Simulation summary

Sc3RhNi2Si3 (Amm2)
functional: PET-OMat-S (machine-learned potential)
cell volume V: 273.4 Å³
number of atoms in the cell: 18

Al$_{4}$CuPtY$_{2}$ (Amm2, No. 38)
functional: r²SCAN+SOC
unit cell volume (16 atoms): 295.8 Å³
volume per atom: 18.49 Å³

aluminium antimonate (Cmcm, No. 63)
functional: PET-OMAD-S (machine-learned potential)
unit cell volume (24 atoms): 278.5 Å³

orthorhombic As$_{2}$BaZn$_{2}$
functional: r2SCAN meta-GGA
cell volume V (Z = 4): 463.4 Å³
volume per atom: 23.17 Å³

CuIr$_{3}$La$_{2}$Si$_{4}$ (P-4m2, No. 115)
functional: r2SCAN meta-GGA
conventional cell volume (Z = 1): 176.3 Å³
volume per atom: 17.63 Å³

CCrMo (P3m1, No. 156)
functional: DFT (PBEsol)
unit cell volume: 98.64 Å³
number of atoms in the cell: 9

ferrous sulfide (P6$_{3}$/mmc, No. 194)
functional: PET-OMat-S (machine-learned potential)
volume of the conventional unit cell (Z = 2): 48.91 Å³

Cd2SeTe (P3m1)
functional: DFT-LDA
unit cell volume: 122.0 Å³
number of atoms in the cell: 4